Compound & Space group & Functional & Conventional cell volume (hexagonal axes, 57 atoms) [Å³] \\
\hline
LiScZn17 & R3m & r2SCAN+rVV10 & 843.6 \\